Computed values

rubidium lithium zinc sulfide (RbLiZnS2) in C2/c | DD-RSH-CAM | calculated smallest direct gap: 4.774 eV
Fm-3m Xe(111) on P21/c TaON(100) | r2SCAN+rVV10 with HSE06 band edges | valence offset (film less substrate): -0.483 eV | conduction offset (film less substrate): 3.41 eV
LaBiCu2O2Te2 in P4mm | r2SCAN | volume: 20 Å³/atom
K2NaCrF6 in Fm-3m | r2SCAN+U | magnetic moment: 0.3 μB/atom
rubidium lithium mercury chloride (RbLiHg2Cl6) in R-3 | r2SCAN+rVV10 | energy above hull: 47 meV/atom | cohesive energy: 2.55 eV/atom | density: 3.99 g/cm³ | formation energy with spin-orbit coupling: -1.364 eV/atom
Y-Mg-Sn compound Y2MgSn2 in P4/mbm | r2SCAN | mean interband ε2 from 800 to 2500 nm: 20
Sr2MgSb2 in Cmc21 | r2SCAN+rVV10 and r2SCAN (remark: signs depend on the cell's orientation) | piezoelectric strain coefficient (d15): -0.5 pC/N | piezoelectric strain coefficient (d24): -11.7 pC/N | piezoelectric strain coefficient (d31): -2.2 pC/N | piezoelectric strain coefficient (d32): -15.7 pC/N | piezoelectric strain coefficient (d33): 26.1 pC/N
Ca-Mn-Al compound CaMn2Al10 in Cmcm | r2SCAN | nearest neighbours (Mn–Al): 2.57 Å | nearest neighbours (Al–Al): 2.60 Å | nearest neighbours (Ca–Al): 3.15 Å